{"formula": "BaMg(CO3)2", "sg": "R-3, rhombohedral", "case": "fluorine at the oxygen position (FO)", "xc": "r2SCAN with HSE06 band edges", "E(0/+) - E_VBM [eV]": 3.21, "E_CBM - E(0/+) [eV]": 3.04, "E(-/0) - E_VBM [eV]": 3.42, "E_CBM - E(-/0) [eV]": 2.83}
{"formula": "RbAlAsH", "sg": "P63mc, hexagonal", "xc": "DFT (PBEsol)", "formation energy from the elements [eV per atom]": -0.44}
{"formula": "AgBe2AlTe4 (102)", "sg": "I-42m, tetragonal", "xc": "DFT (r2SCAN)", "surface ionization potential (IP) [eV]": 5.37}
{"formula": "Rb2LiIrCl6", "sg": "I4/m, tetragonal", "xc": "DFT-LDA", "frequency of the lowest Γ-point optical mode (negative values denote imaginary frequencies) [cm^-1]": 51.67}
{"formula": "TiTaMnNi", "sg": "F-43m, cubic", "case": "constrained to the TiTaMnIr lattice", "xc": "TPSS", "density of states within about 0.2 eV of the Fermi energy [states/eV per atom]": 1.177, "average v_F [10⁵ m/s]": 2.669, "highest spin moment of any atom [Bohr magnetons]": 0.000}
{"formula": "MnPd2Pb", "sg": "Fm-3m, cubic", "case": "+2.4% equibiaxial strain in (001), other strain components zero", "xc": "r2SCAN+SOC", "density of states within about 0.2 eV of the Fermi energy [states/eV per atom]": 0.454, "highest spin moment of any atom [Bohr magnetons]": 4.292, "magnitude of the largest atomic orbital magnetic moment [Bohr magnetons]": 0.008}
{"formula": "ScMnZn4", "sg": "F-43m, cubic", "xc": "DFT (r2SCAN)", "DOS(E_F) [per eV per atom]": 0.43}
{"formula": "SrAg2RhF8", "sg": "P2/m, monoclinic", "xc": "DFT (r2SCAN)", "average Ag vibrational frequency ω_av [cm^-1]": 99, "average Sr vibrational frequency ω_av [cm^-1]": 124, "average Rh vibrational frequency ω_av [cm^-1]": 259, "average F vibrational frequency ω_av [cm^-1]": 278}
{"formula": "CrRu5Al4", "sg": "P4/mmm, tetragonal", "xc": "DFT (r2SCAN)", "shear modulus [GPa]": 125, "modulus of elasticity [GPa]": 316, "transverse contraction ratio": 0.27, "density [g cm⁻³]": 8.37, "bulk modulus B [GPa]": 225, "universal anisotropy index (5G_V/G_R + K_V/K_R − 6)": 0.13}
{"formula": "Pb3Sn2SeTe4", "sg": "I4/mmm, tetragonal", "xc": "hybrid DFT (HSE06)", "calculated direct band gap [eV]": 0.334}
{"formula": "Zn2CoTeO6", "sg": "C2/c, monoclinic", "case": "absolute temperature 600 K", "xc": "r2SCAN+U", "cubic-to-harmonic force ratio in percent at classical thermal displacements": 21, "Γ_4ph as a percentage of Γ_total for heat-carrying phonons": 10, "percentage contribution of tunneling to thermal conductivity": 10}
{"formula": "LaNi4Au", "sg": "F-43m, cubic", "xc": "DFT (r2SCAN)", "magnitude of the spin contribution to the nickel magnetic moment in the presence of SOC [Bohr magnetons]": 0.48, "total spin magnetic moment with spin-orbit coupling [μB per formula unit]": 1.61}
{"formula": "Ba2Rh3AgSn4", "sg": "P-4m2, tetragonal", "xc": "DFT (r2SCAN)", "calculated band gap E_g [eV]": 0.00}
{"formula": "Sc2TeO6", "sg": "P42/mnm", "case": "interstitial Te", "xc": "r2SCAN with HSE06 band edges", "remark": "further charges may be stable", "emission FWHM at room temperature for hole capture in charge state +3 [eV]": 0.73}
{"formula": "orthorhombic MnNiGe", "xc": "DFT (r2SCAN)", "bulk elastic modulus [GPa]": 119}
{"formula": "CaTa2Ru3", "sg": "P4/mmm, tetragonal", "case": "Mössbauer signal from 99Ru nuclei", "xc": "DFT (r2SCAN)", "average isomer shift relative to Ru metal [mm/s]": -0.07}
{"formula": "claudetite II (As2O3)", "sg": "P21/c", "case": "holes", "xc": "r2SCAN + spin-orbit coupling", "thermopower S with 1e+18 carriers/cm³ at 900 K [μV K⁻¹]": 706, "thermopower S with 1e+19 carriers/cm³ at 900 K [μV K⁻¹]": 508, "thermopower S with 1e+20 carriers/cm³ at 900 K [μV K⁻¹]": 312, "thermopower S with 1e+21 carriers/cm³ at 900 K [μV K⁻¹]": 129}
{"formula": "Ba4Si2Te5Se3", "sg": "P1, triclinic", "xc": "DFT (r2SCAN)", "remark": "signs depend on the cell's orientation", "frequency-doubling coefficient d12 [pm/V]": 2.42, "frequency-doubling coefficient d14 [pm/V]": -1.18, "frequency-doubling coefficient d32 [pm/V]": 1.08, "frequency-doubling coefficient d31 [pm/V]": -0.24}
{"formula": "Mn2CrGeS6", "sg": "R3, rhombohedral", "xc": "DFT (r2SCAN)", "remark": "without LO-TO splitting", "highest phonon wavenumber at q = 0 (without LO–TO splitting) [cm^-1]": 324}
{"formula": "La5RuTe4", "sg": "I4/m, tetragonal", "xc": "r2SCAN+rVV10", "DOS(E_F) [per eV per atom]": 0.86}
{"formula": "Tl2OsF6", "sg": "P-3m1, trigonal", "xc": "DFT (r2SCAN)", "in-plane (ab) electron effective mass [m0]": 30}
{"formula": "NiRhZn4", "sg": "C2/m", "xc": "DFT (r2SCAN)", "DOS(E_F) [per eV per atom]": 0.32}
{"formula": "tetragonal BiOI", "sg": "P4/nmm", "xc": "r2SCAN+rVV10", "remark": "no self-trapped carrier was found", "self-trapping energy E_ST for electrons [eV]": 0.00}
{"formula": "CoTiNi2N", "sg": "P4/mmm, tetragonal", "case": "constrained to the CoPtNi2N lattice", "xc": "DFT (PBEsol)", "remark": "doubtful", "density of states within about 0.4 eV of the Fermi energy [states/eV per atom]": 1.232, "spin polarization near E_F [%]": -21.40, "frequency of the highest optical mode at Γ in the computed cell [cm^-1]": 701.0, "highest spin moment of any atom [Bohr magnetons]": 0.801}
{"formula": "SnZrSe3Te", "sg": "Pm, monoclinic", "xc": "hybrid DFT (HSE06)", "calculated band gap E_g [eV]": 0.00}
{"formula": "SrZrTeO6", "sg": "P-31c, trigonal", "case": "absolute temperature 600 K", "xc": "DFT (r2SCAN)", "cubic-to-harmonic force ratio in percent at classical thermal displacements": 19, "Γ_4ph as a percentage of Γ_total for heat-carrying phonons": 10, "percentage contribution of tunneling to thermal conductivity": 14}
{"formula": "Co2Pt2CuAl", "sg": "P4mm, tetragonal", "xc": "DFT (PBEsol)", "transverse acoustic velocity v_T in polycrystalline form [km s⁻¹]": 2.609, "θ_D from elastic constants [K]": 373.2}
{"formula": "Ca2Pd2Sn3", "sg": "C2/m, monoclinic", "xc": "DFT (r2SCAN)", "EFG tensor eigenvalue V_zz for Ca [×10²¹ V/m²]": -1.60, "asymmetry parameter of the electric field gradient at Ca": 0.56, "absolute value of the nuclear quadrupole coupling constant of calcium [MHz]": 1.58, "highest NQR transition frequency for Ca [MHz]": 0.327, "EFG tensor eigenvalue V_zz for Pd [×10²¹ V/m²]": 2.11, "asymmetry parameter of the electric field gradient at Pd": 0.82}
{"formula": "BaIr2Ge2", "sg": "I4/mmm, tetragonal", "xc": "DFT (r2SCAN)", "Im ε_inter at ħω = 0.5 eV": 18, "Im ε_inter at ħω = 0.75 eV": 16, "Im ε_inter at ħω = 1 eV": 15, "Im ε_inter at ħω = 1.25 eV": 17, "Im ε_inter at ħω = 1.5 eV": 18, "Im ε_inter at ħω = 2 eV": 13}
{"formula": "NaBr7", "sg": "P-1", "xc": "hybrid DFT (HSE06)", "calculated lowest direct bandgap [eV]": 2.77, "bandgap calculated with spin–orbit coupling (SOC) [eV]": 2.43}
{"formula": "CaZn2O3", "sg": "Immm, orthorhombic", "xc": "rigid-ion Morse (force field)", "modulus of rigidity (Hill average) [GPa]": 60.73, "isotropic Young's modulus in the Voigt–Reuss–Hill (VRH) scheme [GPa]": 159.1, "Hill-averaged Poisson ratio": 0.310, "polycrystalline longitudinal sound velocity [km s⁻¹]": 6.365, "transverse acoustic velocity v_T in polycrystalline form [km s⁻¹]": 3.339, "θ_D from elastic constants [K]": 498.1}
{"formula": "Tl3V2Cl7", "sg": "Cmmm", "xc": "r2SCAN+U+rVV10 shifted to the HSE06 gap", "index of refraction for a-polarized light (589 nm)": 2.10, "refractive index n_b at 589 nm": 2.10, "real part of the refractive index for E ∥ c at 589 nm": 2.12}